Computed values

GaZn2CuTe4 (I-42m), (110) facet / DFT-r2SCAN / γ_surf: 0.34 J m⁻²
Al2Mg25O28 (C2/m), (10-1) facet / DFT-r2SCAN / γ_surf: 1.50 J m⁻²
Sn3In2Pr3 (Cmcm), (221) facet / DFT-r2SCAN / γ_surf: 0.88 J m⁻²
BaS2O7 (P-1), (001) surface, ending in half a plane of Ba over 3 O / DFT-r2SCAN / γ_surf: 0.36 J m⁻²
SnAgPr (P6_3mc), (10-12) facet / DFT-r2SCAN / γ_surf: 1.01 J m⁻²
GdLa2O3 (P-3m1), (0001) facet / DFT-r2SCAN / γ_surf: 0.98 J m⁻²
RhTe6Br3 (R-3c), (11-20) facet, Br termination above Te2Br2 / r2SCAN+rVV10 / γ_surf: 0.18 J m⁻²
olivine-type SnCa2S4, (001) facet / DFT-r2SCAN / γ_surf: 0.62 J m⁻²